Simulation summary

Task: estimate the r2SCAN+rVV10 result for MnFe2CoNi8 (space group P4/mmm, no. 123).
Answer: mean density of states in a window of roughly ±0.4 eV centred on EF 0.564 states/eV per atom, spin polarization around the Fermi energy -46.07 % and maximum atom-resolved spin moment 3.541 μ_B

Q: What does LDA give for a substitutional cadmium impurity at the gold site (Cd_Au) (14-fold site) in Au8Cu4Bi (space group C2/m, no. 12) (1-in-16 replacement)?
A: The mean density of states in a window of roughly ±0.4 eV centred on EF is 0.352 states/eV per atom.

Q: What does HSE06 give for BaPtGaSnGe (space group Aem2, no. 39) (superlattice, 1/1 stacking)?
A: The mean density of states in a window of roughly ±0.4 eV centred on EF is 0.288 states/eV per atom.

Q: What does HSE12s give for LaRh2Pt3 (space group Cmmm, no. 65)?
A: The mean density of states in a window of roughly ±0.4 eV centred on EF is 0.520 states/eV per atom.

Q: What does r2SCAN+SOC give for Sr2MgAl3 (space group Cm, no. 8)?
A: The mean density of states in a window of roughly ±0.4 eV centred on EF is 0.425 states/eV per atom.

Task: estimate the HSE06 result for a substitutional calcium impurity at the magnesium site (Ca_Mg) in ordered Mg0.5Zn0.5La2 (space group P4/mmm, no. 123) (1-in-4 replacement).
Answer: mean density of states in a window of roughly ±0.4 eV centred on EF 1.030 states/eV per atom

Task: estimate the r2SCAN result for Al substituting for Ga in Ti3Ga (space group Pm-3n) (1 in 8).
Answer: mean density of states in a window of roughly ±0.4 eV centred on EF 1.263 states/eV per atom

Q: What does HSE06 give for a substitutional cobalt impurity at the palladium site (Co_Pd) (next to 7 In, 6 Pd and 1 Zn) in Pd6ZnIn5 (space group C2/m, no. 12) (1-in-12 replacement)?
A: The mean density of states in a window of roughly ±0.4 eV centred on EF is 0.259 states/eV per atom, the spin polarization around the Fermi energy is -1.59 % and the maximum atom-resolved spin moment is 1.963 μ_B.

Task: estimate the PBEsol result for Ti6Fe5Al (space group Immm, no. 71) (P = 8 GPa).
Answer: mean density of states in a window of roughly ±0.4 eV centred on EF 0.804 states/eV per atom

Task: estimate the SOGGA result for Mg2RuCoSb2 (space group C2/c, no. 15).
Answer: mean density of states in a window of roughly ±0.4 eV centred on EF 0.588 states/eV per atom, spin polarization around the Fermi energy -0.78 % and maximum atom-resolved spin moment 0.475 μ_B

Q: What does SG4 give for Pd5AuSn3 (space group P6_3/mcm, no. 193) (P = 5 GPa)?
A: The mean density of states in a window of roughly ±0.4 eV centred on EF is 0.333 states/eV per atom.

Q: What does r2SCAN+SOC give for a neutral carbon interstitial (C_i) in Nb2MoSi2 (space group P4/mbm, no. 127) (30-atom supercell)?
A: The mean density of states in a window of roughly ±0.4 eV centred on EF is 0.618 states/eV per atom.

Task: estimate the r2SCAN result for Cu3Sn (space group Immm, no. 71).
Answer: mean density of states in a window of roughly ±0.4 eV centred on EF 0.237 states/eV per atom

Task: estimate the r2SCAN result for SrRhAg2F8 (space group I-4m2, no. 119) (P = 2 GPa).
Answer: mean density of states in a window of roughly ±0.4 eV centred on EF 0.373 states/eV per atom, spin polarization around the Fermi energy 87.36 % and maximum atom-resolved spin moment 1.006 μ_B

Q: What does r2SCAN+SOC give for a neutral Si-on-Sn antisite in SnGeSi (space group P-3m1) (24-atom cell)?
A: The mean density of states in a window of roughly ±0.4 eV centred on EF is 0.160 states/eV per atom.

Q: What does r2SCAN give for CaPdIn5 (space group P4/mmm, no. 123)?
A: The mean density of states in a window of roughly ±0.4 eV centred on EF is 0.328 states/eV per atom.

Task: estimate the optB88-vdW result for Sc6CoO12 (space group R-3).
Answer: mean density of states in a window of roughly ±0.4 eV centred on EF 0.499 states/eV per atom, spin polarization around the Fermi energy -54.77 % and maximum atom-resolved spin moment 1.438 μ_B

Task: estimate the rVV10 result for C2H4Sb4 (space group P21/c) (-2% biaxial strain in the (010) plane).
Answer: mean density of states in a window of roughly ±0.4 eV centred on EF 0.168 states/eV per atom, E_strained − E_unstrained 2.504 meV atom⁻¹ and mean in-plane stress (negative in compression) -1.107 GPa

Task: estimate the r2SCAN+rVV10 result for a neutral niobium-site vacancy (V_Nb) (site 2 of 2) in Ti5Nb3C4 (space group Cm, no. 8) (24-atom supercell).
Answer: mean density of states in a window of roughly ±0.4 eV centred on EF 0.555 states/eV per atom

Task: estimate the MS1 result for a substitutional cadmium impurity at the zinc site (Cd_Zn) (site 1 of 3) in YbZn11 (space group I4_1/amd, no. 141) (1-in-22 replacement).
Answer: mean density of states in a window of roughly ±0.4 eV centred on EF 0.184 states/eV per atom

Q: What does r2SCAN-L give for a substitutional cadmium impurity at the hafnium site (Cd_Hf) in HfCoSi (space group Pnma, no. 62) (1-in-8 replacement)?
A: The mean density of states in a window of roughly ±0.4 eV centred on EF is 0.678 states/eV per atom.

Task: estimate the SG4 result for HfScCu2Si2 (space group P21/m).
Answer: mean density of states in a window of roughly ±0.4 eV centred on EF 0.446 states/eV per atom

Q: What does PBEsol give for Mg4Co2Zn3Cd3 (space group R-3m, no. 166) (superlattice, 1/1 stacking)?
A: The mean density of states in a window of roughly ±0.4 eV centred on EF is 0.528 states/eV per atom, the spin polarization around the Fermi energy is -11.94 % and the maximum atom-resolved spin moment is 0.581 μ_B.

Task: estimate the HSE06 result for a neutral tungsten-site vacancy (V_W) in Ta2WRu (space group Fm-3m, no. 225) (32-atom supercell).
Answer: mean density of states in a window of roughly ±0.4 eV centred on EF 0.232 states/eV per atom

Task: estimate the TM result for Hf3TiP4 (space group P-6m2) (P-6m2 order with 50% unlike pairs).
Answer: mean density of states in a window of roughly ±0.4 eV centred on EF 0.313 states/eV per atom

Task: estimate the r2SCAN result for P substituting for Ge in GeSi6C (space group R3m) (1 in 4).
Answer: mean density of states in a window of roughly ±0.4 eV centred on EF 0.114 states/eV per atom

Task: estimate the HSEsol result for Sb substituting for As in Sr2Ru2As2N (space group C2/m) (1 in 8).
Answer: mean density of states in a window of roughly ±0.4 eV centred on EF 0.387 states/eV per atom

Task: estimate the r2SCAN result for Zr2ScAl9 (space group P-3m1).
Answer: mean density of states in a window of roughly ±0.4 eV centred on EF 0.344 states/eV per atom, Voigt–Reuss–Hill shear modulus 71.86 GPa, aggregate Young's modulus Y (VRH) 175.8 GPa, maximum zone-centre phonon frequency ω_max of the modelled cell 343.0 1/cm, energy of mixing ΔE_mix (reference states: ScAl3 and ZrAl3, both in space group Pm-3m) -0.801 meV atom⁻¹ and isotropic Poisson ratio (VRH) 0.223

Q: What does PBEsol give for Ba3CrN3 (space group Cmcm, no. 63)?
A: The mean density of states in a window of roughly ±0.4 eV centred on EF is 0.494 states/eV per atom.

Task: estimate the r2SCAN result for Ga substituting for Sn (site 4 of 4) in SrMg2Sn4 (space group P-1) (1 in 16).
Answer: mean density of states in a window of roughly ±0.4 eV centred on EF 0.357 states/eV per atom

Q: What does PBEsol give for Hf3Si (space group I-4, no. 82)?
A: The mean density of states in a window of roughly ±0.4 eV centred on EF is 0.868 states/eV per atom.

Q: What does r2SCAN give for Ir substituting for Cr in Cr3Si (space group Pm-3n) (1 in 24)?
A: The mean density of states in a window of roughly ±0.4 eV centred on EF is 0.700 states/eV per atom.